Simulation summary

Formula & Symmetry & Case & Theory & Result \\
\hline
kagome-staircase Ni$_3$V$_2$O$_8$ & - & 2p3/2 core orbital of nickel & HSE06 & VBM-referenced binding energy (BE) 851.37 eV \\
Cu2Ga2SeS3 & C2 & Se 3d core level, reference: 2H-NbSe2, in space group 194 & r2SCAN & VBM-referenced binding energy (BE) 54.48 eV; core-level shift 1.38 eV; initial-state shift 0.70 eV; final-state part of the XPS binding energy shift 0.68 eV \\
chalcopyrite In$_{0.5}$Ga$_{0.5}$P & I$\bar{4}$2d & 3d5/2 core orbital of indium & HSE06 & VBM-referenced binding energy (BE) 441.09 eV \\
Fe2 O7 P2 & P$\bar{1}$ & 1s core orbital of oxygen, reference: IrO2, in space group 136 & r2SCAN & VBM-referenced binding energy (BE) 532.47 eV; core-level shift 2.47 eV; initial-state shift -0.10 eV; final-state part of the XPS binding energy shift 2.57 eV \\
B3 MgS & - & 2p core orbital of magnesium, reference: magnesium, in space group 194 & r2SCAN & VBM-referenced binding energy (BE) 48.72 eV; core-level shift -0.78 eV; initial-state shift -2.46 eV; final-state part of the XPS binding energy shift 1.68 eV \\
Li4TaNb3O12 & R3 & Ta 4f core level, reference: tantalum, in space group 229 & r2SCAN & VBM-referenced binding energy (BE) 23.07 eV; core-level shift 1.47 eV; initial-state shift -0.40 eV; final-state part of the XPS binding energy shift 1.87 eV \\
Ba2 O6 Sr1 W1 & R$\bar{3}$ & 4f core orbital of tungsten, reference: tungsten, in space group 229 & r2SCAN & VBM-referenced binding energy (BE) 32.93 eV; core-level shift 1.53 eV; initial-state shift -0.04 eV; final-state part of the XPS binding energy shift 1.57 eV \\
PdF4 & Fdd2 & Pd 3d5/2 core level & HSE06 & VBM-referenced binding energy (BE) 336.49 eV \\
alpha-MoO3 & Pnma & Mo 3d core level, reference: molybdenum, in space group 229 & r2SCAN & VBM-referenced binding energy (BE) 230.09 eV; core-level shift 2.19 eV; initial-state shift 0.52 eV; final-state part of the XPS binding energy shift 1.67 eV \\
2H-barium nickelate & P63/mmc, No. 194 & Ni 2p3/2 core-level photoemission & HSE06 & VBM-referenced binding energy (BE) 852.87 eV \\
alpha-quartz SiO2 & P3221 & O 1s core level, reference: IrO2, in space group 136 & r2SCAN & VBM-referenced binding energy (BE) 529.48 eV; core-level shift -0.52 eV; initial-state shift -3.94 eV; final-state part of the XPS binding energy shift 3.41 eV \\
ordered Ga$_{0.125}$Al$_{0.875}$N & Cm & 2p3/2 core orbital of gallium & HSE06 & VBM-referenced binding energy (BE) 1111.97 eV \\
Ca1 O6 V2 & C2/m & 2p core orbital of calcium, reference: calcium, in space group 225 & r2SCAN & VBM-referenced binding energy (BE) 343.83 eV; core-level shift -2.37 eV; initial-state shift -5.22 eV; final-state part of the XPS binding energy shift 2.85 eV \\
Ba3Si2B6O16 & P-1 & Ba 3d core level, reference: barium, in space group 229 & r2SCAN & VBM-referenced binding energy (BE) 778.19 eV; core-level shift -2.31 eV; initial-state shift -4.71 eV; final-state part of the XPS binding energy shift 2.41 eV \\
luzonite-type In$_{0.25}$Ga$_{0.75}$P & - & 3d core orbital of indium, reference: indium, in space group 139 & r2SCAN & VBM-referenced binding energy (BE) 443.70 eV; core-level shift -0.20 eV; initial-state shift -0.79 eV; final-state part of the XPS binding energy shift 0.59 eV \\
hexagonal GeSb2Te4 & R-3m & Sb 3d5/2 core level & HSE06 & VBM-referenced binding energy (BE) 526.16 eV \\